First-principles data

Task: estimate the r2SCAN on a learned potential's paths result for diffusion of interstitial calcium in antiperovskite Ca3BiN (ion charge: 2, path: the easiest that leads in all three directions).
Answer: migration barrier in all three directions 0.75 eV